With DFT-PBEsol, we obtain for vanadium silicide (V2Si) (space group I4/mmm) a cell volume V (6 atoms) of 76.18 Å³.
With PBE+D3(BJ), we obtain for HfZrS4 (space group C2/m) a unit cell volume (12 atoms) of 259.8 Å³ and a volume per atom of 21.65 Å³.
Calculations on In3Al2PSb4 (space group R3m) with DFT-r2SCAN yield a cell volume (hexagonal axes) of 925.6 Å³ and a number of formula units Z of 3.
With r2SCAN+rVV10, we obtain for cesium sodium lithium antimonide (CsNaLiSb) (space group P21/m) a conventional cell volume (8 atoms) of 273.8 Å³.
With PET-OMat-S (machine-learned potential), we obtain for lutetium manganese silicide (LuMn2Si2) (space group I4/mmm) a unit cell volume (Z = 2) of 151.5 Å³ and a volume per atom of 15.15 Å³.
Calculations on TaCuGa2 (space group P4/mmm) with DFT (LDA) yield a unit cell volume of 55.91 Å³, a number of formula units Z of 1 and a volume per atom of 13.98 Å³.
Calculations on HgZn2S3 (space group Imm2) with DFT-r2SCAN yield a volume of the unit cell (12 atoms) of 257.5 Å³.
With r2SCAN+U, we obtain for SrBiCoSbO6 (space group R3) a unit cell volume (hexagonal axes, 30 atoms) of 388.5 Å³.
With BLYP, we obtain for cubic perovskite KMnF3 (space group Pm-3m) a volume of the conventional unit cell of 78.75 Å³, a number of atoms in the cell of 5 and a volume per atom of 15.75 Å³.
Calculations on ordered Hf0.5Zr0.5Ge (space group Pm) with DFT-HSE06 yield a conventional cell volume of 73.40 Å³ and a number of atoms in the cell of 4.
With r2SCAN+U, we obtain for BeMoO4 (beryllium molybdate) (space group I-4) a volume of the unit cell of 228.1 Å³, a number of formula units Z of 2 and a volume per atom of 19.01 Å³.
Calculations on Zn4SSeTe2 (space group Pm) with DFT-PBE yield a cell volume of 205.0 Å³, a number of formula units Z of 1 and a volume per atom of 25.62 Å³.
Calculations on CaZnGa3 (space group I-4m2) with PET-OMat-S (machine-learned potential) yield a volume of the unit cell (Z = 2) of 199.7 Å³.
Calculations on ordered Ga0.5Al0.5P (space group P3m1) with DFT (LDA) yield a volume of the conventional unit cell of 159.9 Å³ and a number of atoms in the cell of 8.
Calculations on monoclinic lithium carbonate with vdW-DF-cx yield a cell volume V (Z = 4) of 238.1 Å³ and a volume per atom of 9.920 Å³.
Calculations on Na2GeS3 (space group C2/m) with DFT-r2SCAN yield a volume of the unit cell of 467.3 Å³, a number of formula units Z of 4 and a volume per atom of 19.47 Å³.